When HfNi3Pt4 (space group I4/mmm) is calculated with r2SCAN, the computed energy gap including spin-orbit interaction is 0.00 eV.
We ran r²SCAN+rVV10 with HSE06 band edges on Br at the Se position in Ga2SbSe4 (space group No. 126) and found that its FWHM at 300 K of the luminescence from hole capture by a centre of charge -3 is 0.24 eV.
We ran PBEsol on FeNi2Ga (space group I4/mmm) (on the lattice of FePt2Ga) and found that its local orbital moment on the most magnetic species is 0.084 Bohr magnetons.
We ran r2SCAN on ZnIrNb (space group No. 63) and found that its R at λ = 450 nm is 50 %, its R at λ = 550 nm is 49 %, its R at λ = 633 nm is 52 % and its R at λ = 650 nm is 52 %.
We ran HSEsol on RbLi3TiS4 (space group R3m) and found that its magnetization M is 0.00 Bohr magnetons per atom.
When lithium metasilicate (space group No. 36) is calculated with r2SCAN, the K_0 is 82 GPa.
When lanthanum magnesium hexaaluminate (space group No. 186) is calculated with r2SCAN, the n(La 5d) per atom summed over filled states is 1.1, the band center ε_5d − E_VBM of occupied La states is -2.30 eV, the n(La 4f) per atom summed over filled states is 0.2, the band center ε_4f − E_VBM of occupied La states is -1.35 eV, the n(Al 3p) per atom summed over filled states is 0.7 and the band center ε_3p − E_VBM of occupied Al states is -3.66 eV.
We ran r²SCAN+rVV10 with HSE06 band edges on tetragonal Ba2CaWO6 (112) with a cubic FeCo (110) overlayer (remark: this method failed a lab check: a barrier's change between two metals on one substrate) and found that its Schottky barrier to the conduction band is 0.91 eV and its Schottky barrier to the valence band is 3.34 eV.
We ran r2SCAN on lanthanum oxyorthosilicate (space group No. 15) and found that its highest infrared-active longitudinal optical mode frequency is 1000 1/cm.
We ran r²SCAN with HSE06 band edges on a P antisite on the As site in BeSiAsP (space group No. 24) (in the growth limit that most favours this defect) and found that its formation energy for E_F in the middle of the band gap is -0.06 eV.
We ran LDA on P2Se (space group C2/m) (remark: doubtful: it relaxed to a cell whose proportions differ from the given one's by over 8%) and found that its average volume per atom is 20.9 Å3/atom.
We ran r²SCAN+rVV10 on CsFeS2 (space group Immm) and found that its root-mean-square displacement of Cs along one axis at 0 K is 0.051 Å, its root-mean-square displacement of Fe along one axis at 0 K is 0.049 Å and its root-mean-square displacement of S along one axis at 0 K is 0.062 Å.
When BiCd2InO6 (space group R3) is calculated with r2SCAN, the effective hole mass parallel to the ab plane is 5.0 m_0 and the c-axis hole mass m_h,c is 3.1 m_0.
When Pd5LaP (space group No. 123) is calculated with r2SCAN, the E_form is -0.68 eV/atom.
When PbCoFeCr (space group No. 216) is calculated with PBEsol+DMFT, the long-time d-shell moment in the paramagnet (maximum over sites) is 3.417 Bohr magnetons and the largest instantaneous d-shell magnetic moment is 3.689 Bohr magnetons.
When TiTlNa2Br6 (space group No. 1) is calculated with r²SCAN+U+rVV10, the Curie–Weiss temperature is 0.74 K.
When a complex of Zr at the La position and Y at the La position in hexagonal lanthanum oxide (space group No. 164) is calculated with HSE06 (remark: shallow levels aren't counted), the max. stable charge state is 1 e and the q_min (most negative stable charge) is -1 e.
We ran r²SCAN+rVV10 with HSE06 band edges on the hexagonal SrAgP (10-10)/tetragonal SnO (001) interface and found that its VBO (SrAgP − SnO) is 0.412 eV and its CBO (SrAgP − SnO) is 1.11 eV.
We ran r2SCAN on zinc-blende BeSe (space group F-43m) and found that its refractive index n is 2.36.
We ran r2SCAN on K2SbCl3F2 (space group No. 19) and found that its C11 is 21.1 GPa, its C12 is 13.3 GPa, its C13 is 11.2 GPa, its C22 is 26.2 GPa, its C23 is 15.8 GPa and its C33 is 30.4 GPa.
We ran HSE06+SOC on holes in SrO3 (space group No. 41) and found that its Seebeck coefficient at 300 K and a carrier concentration of 1e+18 cm⁻³ is 588 μV K⁻¹, its Seebeck coefficient at 300 K and a carrier concentration of 1e+19 cm⁻³ is 391 μV K⁻¹, its Seebeck coefficient at 300 K and a carrier concentration of 1e+20 cm⁻³ is 202 μV K⁻¹ and its Seebeck coefficient at 300 K and a carrier concentration of 1e+21 cm⁻³ is 65 μV K⁻¹.
We ran r²SCAN+rVV10 on glassy Al–Si–O (18.6 at.% Al, 17.9 at.% Si and 63.6 at.% O) (remark: a learned potential made the glass) and found that its mass per unit volume is 2.629 g/cm^3, its modulus of elasticity is 90.910 GPa, its average cation coordination number is 4.189, its average distance between bonded atoms is 1.716 Å and its formation energy per atom (E_form) is -3.044 eV/atom.
We ran r²SCAN+rVV10 on the 119Sn Mössbauer spectrum of SnAg3Se2S2 (space group No. 5) and found that its chemical isomer shift of tin relative to SnO2 or CaSnO3 is 1.61 mm/s, its Sn quadrupole splitting is 0.02 mm/s, its electric field gradient V_zz at Sn is -0.29 ×10²¹ V/m² and its EFG asymmetry parameter η at the Sn site is 0.32.
We ran HSE06 on bismuth nickel manganese oxide (space group No. 146) and found that its computed band gap is 2.17 eV.